Within MACE-MPA-0 (machine-learned potential), Ta3Nb3Ga2 [Pmm2] is found to have a unit cell volume of 137.1 Å³ and a number of formula units Z of 1. Within HSE, EuSi(PO4)2 [C2/m] is found to have a unit cell volume (24 atoms) of 284.4 Å³ and a volume per atom of 11.85 Å³. Hf3TiP4 [P3m1] was studied in r2SCAN-L, where its unit cell volume equals 138.9 Å³, its number of formula units Z equals 1 and its volume per atom equals 17.36 Å³. Within PET-OMat-S (machine-learned potential), rock salt ZrN is found to have a unit cell volume (Z = 4) of 97.07 Å³ and a volume per atom of 12.13 Å³.